Calculated properties

Crystal	Symmetry	Theory	Remark	Result
monoclinic Pb3Zn2Te5	Cm	PET-OMat-S (machine-learned potential)	doubtful: it relaxed to a cell whose proportions differ from the given one's by over 8%	cell volume V (Z = 2) 717.1 Å³
rhombohedral Cr2(SO4)3	R-3	r2SCAN+rVV10	-	cell volume V (hexagonal axes) 1242 Å³; number of formula units Z 6
trigonal Co2Ga2Se5	P-3m1	rVV10	-	cell volume V (Z = 1) 193.7 Å³
hexagonal Hf3Sn3O2	P-62m	GGA-PBEsol	-	cell volume V 154.8 Å³; number of formula units Z 1